Computed values

MnBr2 (space group I-42d) was studied in r2SCAN+rVV10, where its crystallographic density D$_{x}$ equals 3.93 g/cm3 and its crystal binding energy relative to isolated atoms equals 3.29 eV atom⁻¹. When MnBr2 (P-3m1) is measured, the cohesive energy is 3.09 eV per atom (heats of formation). When MnBr2 (hexagonal, P-3m1) is measured, the density is 4.38 g/cm³.
Ta$_{2}$TiC$_{3}$ (space group I4/mmm) was studied in DFT (PBEsol), where its crystallographic density D$_{x}$ equals 11.60 g/cm3, its avg. NN distance r$_{NN}$ equals 2.162 Å, its unit cell dimension a equals 3.113 Å, its cell length c equals 13.17 Å and its mean bond length between the Ti site and its 6 nearest neighbours equals 2.192 Å.
Within r2SCAN+rVV10, Pb$_{2}$Fe$_{4}$O$_{8}$·H$_{2}$O (space group P1) is found to have a crystallographic density D$_{x}$ of 5.81 g/cm3, a decomposition energy (negative if stable) of 85 meV atom⁻¹ and a crystal binding energy relative to isolated atoms of 4.73 eV atom⁻¹.
Within r2SCAN+rVV10, rubidium hexabromoplatinate(IV) (Rb$_{2}$PtBr$_{6}$) (space group P$\bar{3}$m1) is found to have a crystallographic density D$_{x}$ of 4.95 g/cm3, a decomposition energy (negative if stable) of 54 meV atom⁻¹ and a crystal binding energy relative to isolated atoms of 2.99 eV atom⁻¹.
Within r2SCAN meta-GGA, orthorhombic DyPdGa$_{2}$ (space group Cmcm) is found to have a crystallographic density D$_{x}$ of 9.31 g/cm3, a decomposition energy (negative if stable) of -27 meV atom⁻¹ and an electronic density of states at the Fermi level N(E$_{F}$) of 0.39 per eV per atom.
Mg3Pd (space group P63/mmc) was studied in DFT (PBE), where its crystallographic density D$_{x}$ equals 3.76 g/cm3, its decomposition energy (negative if stable) equals 19 meV atom⁻¹, its crystal binding energy relative to isolated atoms equals 2.46 eV atom⁻¹ and its electronic density of states at the Fermi level N(E$_{F}$) equals 0.48 per eV per atom.
AlCo$_{3}$Ti$_{2}$ (space group P6$_{3}$/mmc) was studied in r2SCAN meta-GGA, where its crystallographic density D$_{x}$ equals 6.45 g/cm3, its decomposition energy (negative if stable) equals 222 meV atom⁻¹, its crystal binding energy relative to isolated atoms equals 4.83 eV atom⁻¹ and its electronic density of states at the Fermi level N(E$_{F}$) equals 1.23 per eV per atom.
Within r2SCAN meta-GGA, GaZnCaSiP (space group P3m1) is found to have a crystallographic density D$_{x}$ of 3.89 g/cm3 and a crystal binding energy relative to isolated atoms of 3.43 eV atom⁻¹.
Ti3Pd5 (space group P4/mmm) was studied in r2SCAN meta-GGA, where its crystallographic density D$_{x}$ equals 9.13 g/cm3, its decomposition energy (negative if stable) equals -3 meV atom⁻¹, its crystal binding energy relative to isolated atoms equals 4.95 eV atom⁻¹ and its electronic density of states at the Fermi level N(E$_{F}$) equals 0.57 per eV per atom.
L12 AgPt$_{3}$ was studied in r2SCAN meta-GGA, where its crystallographic density D$_{x}$ equals 18.42 g/cm3, its decomposition energy (negative if stable) equals 44 meV atom⁻¹, its crystal binding energy relative to isolated atoms equals 4.97 eV atom⁻¹ and its electronic density of states at the Fermi level N(E$_{F}$) equals 0.81 per eV per atom.
rhombohedral Tl$_{7}$Sm$_{6}$SnSe$_{14}$ (space group R$\bar{3}$) was studied in r2SCAN+rVV10, where its crystallographic density D$_{x}$ equals 7.13 g/cm3 and its decomposition energy (negative if stable) equals 13 meV atom⁻¹.
Within DFT (PBE), NiLi$_{2}$Sb (space group F$\bar{4}$3m) is found to have a crystallographic density D$_{x}$ of 5.55 g/cm3, a decomposition energy (negative if stable) of 15 meV atom⁻¹, a crystal binding energy relative to isolated atoms of 3.12 eV atom⁻¹ and an electronic density of states at the Fermi level N(E$_{F}$) of 0.41 per eV per atom.
Cu$_{2}$LiGe (space group Fm$\bar{3}$m) was studied in r2SCAN meta-GGA, where its crystallographic density D$_{x}$ equals 6.91 g/cm3, its crystal binding energy relative to isolated atoms equals 3.48 eV atom⁻¹ and its electronic density of states at the Fermi level N(E$_{F}$) equals 0.226 per eV per atom.
Within r2SCAN meta-GGA, Mg$_{2}$BN$_{2}$H (space group Imm2) is found to have a crystallographic density D$_{x}$ of 1.85 g/cm3 and a crystal binding energy relative to isolated atoms of 4.43 eV atom⁻¹.
Within r2SCAN+rVV10, RbBS8 (space group C2) is found to have a crystallographic density D$_{x}$ of 2.39 g/cm3, a decomposition energy (negative if stable) of 45 meV atom⁻¹ and a crystal binding energy relative to isolated atoms of 3.56 eV atom⁻¹.
double perovskite BiNaRb$_{2}$F$_{6}$ was studied in DFT (PBE), where its crystallographic density D$_{x}$ equals 4.43 g/cm3, its decomposition energy (negative if stable) equals -11 meV atom⁻¹ and its crystal binding energy relative to isolated atoms equals 3.85 eV atom⁻¹.
Within r2SCAN meta-GGA, Ir$_{2}$BaAs$_{2}$ (space group I4/mmm) is found to have a crystallographic density D$_{x}$ of 10.38 g/cm3, a decomposition energy (negative if stable) of -33 meV atom⁻¹, a crystal binding energy relative to isolated atoms of 5.16 eV atom⁻¹ and an electronic density of states at the Fermi level N(E$_{F}$) of 0.54 per eV per atom.
Pd$_{3}$K$_{2}$Rb$_{6}$Sb$_{8}$ (space group C2/m) was studied in r2SCAN+rVV10, where its crystallographic density D$_{x}$ equals 4.67 g/cm3, its decomposition energy (negative if stable) equals 31 meV atom⁻¹, its crystal binding energy relative to isolated atoms equals 2.78 eV atom⁻¹ and its electronic density of states at the Fermi level N(E$_{F}$) equals 0.11 per eV per atom.
Within r2SCAN+U, Fe3CrO6 (space group P1) is found to have a crystallographic density D$_{x}$ of 4.85 g/cm3 and a decomposition energy (negative if stable) of 54 meV atom⁻¹.
Within DFT (PBE), Pt$_{3}$Ge (space group P4/mbm) is found to have a crystallographic density D$_{x}$ of 17.46 g/cm3, a decomposition energy (negative if stable) of 29 meV atom⁻¹, a crystal binding energy relative to isolated atoms of 5.38 eV atom⁻¹ and an electronic density of states at the Fermi level N(E$_{F}$) of 0.21 per eV per atom.
Within r2SCAN+U, VMn$_{4}$O$_{5}$ (space group C2/m) is found to have a crystallographic density D$_{x}$ of 5.41 g/cm3 and a decomposition energy (negative if stable) of 26 meV atom⁻¹.
Within r2SCAN+U, hexagonal FeNaCs$_{2}$F$_{6}$ (space group R$\bar{3}$m) is found to have a crystallographic density D$_{x}$ of 4.43 g/cm3 and a decomposition energy (negative if stable) of -36 meV atom⁻¹.
PdKSb (space group Cmcm) was studied in r2SCAN meta-GGA, where its crystallographic density D$_{x}$ equals 5.60 g/cm3 and its electronic density of states at the Fermi level N(E$_{F}$) equals 0.02 per eV per atom.
Within DFT (PBE), CaUIr2 (space group R-3m) is found to have a crystallographic density D$_{x}$ of 12.36 g/cm3, a decomposition energy (negative if stable) of 103 meV atom⁻¹, a crystal binding energy relative to isolated atoms of 6.10 eV atom⁻¹ and an electronic density of states at the Fermi level N(E$_{F}$) of 1.39 per eV per atom.